First-principles data

According to PBEsol on HSE06 bands + spin-orbit coupling, Al3P2As in P3m1, No. 156 has a basal-plane μp at 300 K of 222.5 cm² V⁻¹ s⁻¹, a μh along c at 300 K of 24.64 cm² V⁻¹ s⁻¹, a ⟨μh⟩ in the strained plane (300 K) of 222.5 cm² V⁻¹ s⁻¹ and a hole mobility μh normal to the plane of strain at 300 K of 24.64 cm² V⁻¹ s⁻¹.